DFT results

r²SCAN predicts that SiGe (R-3m, #166) (+2% biaxial strain in the (11-20) plane) has a min. optical phonon freq. at Γ (imag. as negative) of 61.15 cm⁻¹.
PBEsol predicts that Ga2Cu2Se3S (C2, #5) (at 3 GPa) has a min. optical phonon freq. at Γ (imag. as negative) of 60.35 cm⁻¹.
r²SCAN predicts that InPd2F8 (C2/m, #12) has a min. optical phonon freq. at Γ (imag. as negative) of 67.87 cm⁻¹.
HSE06 gives BiNaK2 (P63/mmc, #194) a min. optical phonon freq. at Γ (imag. as negative) of 32.37 cm⁻¹.
HSE06+D3(BJ) gives AgSr4As (P2/m, #10) (on the lattice of Ba4AgAs) a min. optical phonon freq. at Γ (imag. as negative) of 40.33 cm⁻¹.
PET-OMat-S (machine-learned potential) predicts that IrCdNaH6 (F-43m, #216) (at 5 GPa) has a min. optical phonon freq. at Γ (imag. as negative) of 80.77 cm⁻¹.
r²SCAN predicts that PdSrO3 (P63mc, #186) has a min. optical phonon freq. at Γ (imag. as negative) of -113.3 cm⁻¹.
GFN1-xTB (tight binding) gives h-boron nitride (P63/mmc, #194) (+1.2% shear strain between [11-20] and [0001]) a min. optical phonon freq. at Γ (imag. as negative) of 10.69 cm⁻¹.
HISS gives GaInAsP (P-4m2, #115) (+1.5% uniaxial strain along [001], other dimensions held) a min. optical phonon freq. at Γ (imag. as negative) of 59.57 cm⁻¹.
LDA predicts that PtBa3O4 (I4/mmm, #139) (+1% biaxial strain in the (001) plane) has a min. optical phonon freq. at Γ (imag. as negative) of 39.63 cm⁻¹.
PET-OMAD-S (machine-learned potential) predicts that RhMo2Ti3 (P4/mmm, #123) has a min. optical phonon freq. at Γ (imag. as negative) of 79.38 cm⁻¹.
HISS gives monteponite (cadmium oxide) (+2.4% biaxial strain in the (001) plane) a min. optical phonon freq. at Γ (imag. as negative) of 187.9 cm⁻¹.
r²SCAN predicts that PtGe2 (platinum digermanide) (Pnnm, #58) (+2% biaxial strain in the (001) plane) has a min. optical phonon freq. at Γ (imag. as negative) of 80.36 cm⁻¹.
PET-OMat-S (machine-learned potential) predicts that SnRuHf (F-43m, #216) has a min. optical phonon freq. at Γ (imag. as negative) of 124.2 cm⁻¹.
r²SCAN predicts that Zr2C (dizirconium carbide) (P-3m1, #164) has a min. optical phonon freq. at Γ (imag. as negative) of 173.1 cm⁻¹.
HSE06 gives Pd2CuAl3 (P4/mmm) a min. optical phonon freq. at Γ (imag. as negative) of 89.99 cm⁻¹.
PBEsol predicts that NaIn3P2Se2 (P-4m2) has a min. optical phonon freq. at Γ (imag. as negative) of 35.20 cm⁻¹.
HSE06 gives Na2Ba2BiSb (P-4m2) a min. optical phonon freq. at Γ (imag. as negative) of 26.44 cm⁻¹.
PBEsol gives AuPt2Hf3 (P4/mmm, #123) a min. optical phonon freq. at Γ (imag. as negative) of 43.07 cm⁻¹.
PBEsol gives Sn4GeTe5 (I4, #79) (+2.25% shear strain between [100] and [001]) a min. optical phonon freq. at Γ (imag. as negative) of 33.08 cm⁻¹.
MACE-MPA-0+D3(BJ) (machine-learned potential) gives OsRb4O4 (C2/m, #12) a min. optical phonon freq. at Γ (imag. as negative) of 75.79 cm⁻¹.
PBEsol gives Fe5Mn3 (R32, #155) a min. optical phonon freq. at Γ (imag. as negative) of 147.8 cm⁻¹.
PBEsol predicts that Ca2La4Pb2ON (I4/mmm) has a min. optical phonon freq. at Γ (imag. as negative) of 55.95 cm⁻¹.
r²SCAN predicts that Au2RbKCs2P2 (Pm, #6) (at 4 GPa) has a min. optical phonon freq. at Γ (imag. as negative) of 46.80 cm⁻¹.